crystal  theory  highest phonon at Γ with LO-TO splitting [cm⁻¹]
Ruddlesden-Popper distrontium titanate  r2SCAN  727